formula  space group  functional  pressure coefficient of the highest-frequency mode [cm-1/GPa]  mode Grüneisen parameter of the highest-frequency phonon  minimum of −∂ln ω$_{i}$/∂ln V over modes with ω$_{i}$ ≥ 50 cm-1  bulk modulus (K) [GPa]  experiment
delafossite RhPdO$_{2}$  -  r2SCAN  4.3  1.20  0.3  187  -
Ni4GeSi3  P21/m  r2SCAN  3.3  1.41  1.3  171  -
In$_{8}$Sr$_{19}$N$_{7}$  Fm$\bar{3}$m, No. 225  r2SCAN+rVV10  12.7  1.15  0.0  42  -
3R-calcium disilicide  -  r2SCAN  6.3  0.99  0.86  67  -
NiTiGe  Pnma, No. 62  r2SCAN  3.5  1.92  1.2  171  -
Sn$_{13}$Ru$_{4}$La$_{3}$  Pm$\bar{3}$n, No. 223  r2SCAN  3.8  1.59  0.4  92  -
cubic VSrO$_{3}$  -  r2SCAN+U  5.5  1.95  0.75  196  -
Tb₂TiO₅  Pnma, #62  r2SCAN  4.1  0.71  -1.1  149  -
HfMnSi  Pnma  r2SCAN  4.2  1.48  0.5  137  -
Zr5CuSn3  P63/mcm  r2SCAN  3.5  1.63  0.6  117  -
SmIr₂B₂  Fddd, #70  r2SCAN  6.5  1.61  0.56  207  -
Pd$_{3}$Se$_{2}$  R32, No. 155  r2SCAN  3.8  1.75  0.92  97  -
ZnEuSbF  P4/nmm, No. 129  r2SCAN  5.8  1.17  0.8  51  -
tetragonal Ni$_{2}$BaAs$_{2}$  -  r2SCAN  3.8  1.08  1.04  70  -
HfS2  R-3m  r2SCAN+rVV10  6.5  0.56  0.14  29  HfS2 (P-3m1): bulk modulus = 31.9 GPa
IrNiAgF$_{6}$  P$\bar{3}$1c, No. 163  r2SCAN+U  4.9  0.47  -1.3  51  -